Calculated properties

Compound  Space group  Case  Method  Remark  Result  measured
rock-salt barium sulfide  -  -  r2SCAN and r2SCAN+rVV10  -  εs 13  static permittivity = 11.3
C10H12S4  P-1  -  r2SCAN+rVV10  -  computed lowest direct bandgap 2.12 eV  -
DyCuS₂  Pnma, orthorhombic  calculated at 300 K  r²SCAN  -  lattice thermal conductivity along the a axis within a single 100 nm grain 1.2 W/m-K; lattice thermal conductivity along the b axis within a single 100 nm grain 2.0 W/m-K; intragranular κ_lat along the c axis (grain size 100 nm) 1.2 W/m-K  -
BN  F-43m  carriers: holes  a thermal average over PBEsol's bands (fitted to HSE06's, with spin-orbit coupling)  -  valence-band conductivity effective mass based on HSE06 bands 0.740 m_e  -
AgTe2Se  R3m  -  r2SCAN+rVV10  -  nearest-neighbour bond length d(Ag–Se) 2.75 Å; nearest-neighbour bond length d(Ag–Te) 2.93 Å; nearest-neighbour bond length d(Te–Se) 3.03 Å  -
Li₂PdI₆  P-31m, trigonal  -  rVV10  -  computed bandgap 0.5 eV  -
Ag2BiZnF8  P2/m  -  r2SCAN + SOC  -  MAE 0.095 meV per magnetic atom; net spin magnetization 0.07 T  -
ordered Ba₁.₇₅Sr₁.₂₅WN₄  P2₁, monoclinic  -  r2SCAN shifted to the HSE06 gap  -  refractive index for 589 nm light polarised parallel to the a-axis 2.35; RI at 589 nm (along c) 2.39; nb(589 nm) 2.39  -
Sr₂AgCu₂V₃O₁₂  C2/c, monoclinic  -  r2SCAN+U  -  V/N 14 Å3/atom  -
amorphous Si62Ca26B12 oxynitride with 41% N  -  -  r²SCAN  a learned potential made the glass  dielectric constant κ (static) 8.435  -
KGeH  P2₁/m, monoclinic  -  r2SCAN+rVV10  -  hole DOS effective mass 2.4 m_e; 300 K effective density of valence-band states NV 9.3e+19 per cm³; VB1–VB2 splitting 0.62 eV  -
magnesium boron nitride  P6₃cm, hexagonal  -  r²SCAN  -  K0 108 GPa  -
BiIn₂TaO₈  Cmmm, orthorhombic  -  r²SCAN  -  vibrational Helmholtz energy A_vib at 50 K 62 meV/atom; vibrational Helmholtz energy A_vib at 100 K 61 meV/atom; vibrational Helmholtz energy A_vib at 200 K 50 meV/atom; vibrational Helmholtz energy A_vib at 298 K 32 meV/atom; vibrational Helmholtz energy A_vib at 600 K -61 meV/atom; vibrational Helmholtz energy A_vib at 1000 K -239 meV/atom  -
BaCu2GeSe4  I222  +1.5% biaxial strain in the (001) plane, other dimensions held  PBEsol  -  lowest Γ-point phonon frequency excluding acoustic modes (imaginary reported as negative) -33.16 cm^-1  -
Pd (111)/RuO₂ (101) (rutile type) interface  -  -  r2SCAN+rVV10  -  ideal work of separation (W_sep) 2.04 J/m2; W_adh (upper limit 2 × metal surface energy) 2.04 J/m2; wetting angle 85 degrees; vertical distance across the interface 1.76 Å  -
BaMgSnSb₂  Cmc2₁, orthorhombic  -  r2SCAN+rVV10  -  mean atoms-in-molecules (AIM) charge on Ba 1.31 e; mean atoms-in-molecules (AIM) charge on Mg 1.53 e; mean atoms-in-molecules (AIM) charge on Sn 0.23 e; mean atoms-in-molecules (AIM) charge on Sb -1.54 e  -
MgCuZn  Imma, orthorhombic  -  r2SCAN, with independent particles  -  film k at 193 nm 1.69; film n at 193 nm 0.63  -
melt-quenched amorphous Ge-Se-S (34 at.% Se and 28 at.% S, balance Ge)  -  -  r2SCAN with HSE06's shift  a learned potential made the glass; this method failed a lab check: Tauc gap, between like materials  computed Tauc band gap 1.676 eV  -
Ce3MnAlS7  P63  -  r2SCAN shifted to the HSE06 gap  -  energy at which direct absorption first reaches 1 per micrometre 3.11 eV; computed absorption onset energy minus bandgap 0.07 eV; energy at which direct absorption first reaches 10 per micrometre 3.90 eV; α at 589 nm (direct transitions only) 0.00 per μm; limiting efficiency of a 0.5-micrometre-thick solar cell based on the direct absorption spectrum 2.5 %  -
Mn₃TeO₈  Cmc2₁, orthorhombic  -  r2SCAN+U shifted to the HSE06 gap  -  computed absorption onset energy minus bandgap 0.02 eV; energy at which direct absorption first reaches 10 per micrometre 2.94 eV; α at 589 nm (direct transitions only) 0.00 per μm; limiting efficiency of a 0.5-micrometre-thick solar cell based on the direct absorption spectrum 7.9 %  -
ordered Cd₀.₅Hg₀.₅C₂N₂S₂  I-4, tetragonal  -  r²SCAN  -  εs 7  -
aluminum tantalate  C2/m, monoclinic  substitutional titanium on the tantalum site (TiTa), in the growth regime where the defect forms most readily  r2SCAN with HSE06 band edges  -  formation energy in the +2 charge state with the Fermi level at the valence band maximum 0.31 eV; formation energy in the 0 charge state with the Fermi level at the valence band maximum 1.89 eV; formation energy in the -1 charge state with the Fermi level at the valence band maximum 3.20 eV  -
potassium hexachloromanganate(IV)  Fm-3m, cubic  substitutional fluorine on the chlorine site (FCl), substitution level 1/24  PBEsol  doubtful: two programs disagree under PBEsol  maximum atom-resolved spin moment 2.423 μB  -
TlScSe₂  P6₃/mmc, hexagonal  temperature: 300, bands: hse06, carriers: electrons, doping: 19  AMSET without the carriers' screening of phonons (r2SCAN's bands fitted to HSE06's, with spin-orbit coupling)  -  n-type carrier mobility at 300 K computed with AMSET 21 cm2/V·s; AMSET-calculated n-type mobility at 300 K along the axis with the second-highest mobility 24 cm2/V·s; POP share of the total electron scattering rate at 300 K (pure crystal) 98 %; Fröhlich scattering rate for electrons in the pristine material at 300 K 118.1 per ps; electron mobility at n = 10¹⁹ cm⁻³ and 300 K (AMSET) 18 cm2/V·s; n-type electrical conductivity from AMSET at a carrier density of 10¹⁹ cm⁻³ and T = 300 K 28 S/cm  -
Fe  Fd-3m  -  r²SCAN  -  color coordinate L* 81; CIE 1976 a* coordinate 4; b* (CIELAB color) 11; metric chroma C*ab 12  -
CmPN2  C2/c  -  r²SCAN  -  V/N 16 Å3/atom  -
Mg2HfZrRh4  P4/mmm  -  PET-MAD-S 1.6 (machine-learned potential)  -  elastic stiffness coefficient c44 78.46 GPa; ν (Hill average) 0.307; aggregate compressional wave velocity VP 5.135 km/s; polycrystalline transverse sound velocity 2.709 km/s; θD^el 358.6 K  -
P63/mmc Tc(0001) on P63/mmc Li3As(0001)  -  -  r2SCAN+rVV10  this method failed a lab check: work of separation  separation work 1.54 J/m2  -
Co₄Ni₄Pt  I4/mmm, tetragonal  -  r²SCAN  -  saturation magnetization 1.24 T; electron spin polarisation at εF -66 %  -
Y₂Pd₉Sb₃  C2/c, monoclinic  -  r²SCAN  -  nearest-neighbour bond length d(Pd–Sb) 2.56 Å; nearest-neighbour bond length d(Y–Pd) 3.02 Å  -
Mg₃PdZn  C2/m, monoclinic  -  r²SCAN  -  V/N 17 Å3/atom  -
CoNi₅  C2/m, monoclinic  -  PET-OMat-S (machine-learned potential)  -  GH 98.05 GPa; Hill-averaged Young's modulus 252.3 GPa; ν (Hill average) 0.286; aggregate compressional wave velocity VP 6.015 km/s; polycrystalline transverse sound velocity 3.291 km/s; θD^el 494.7 K  -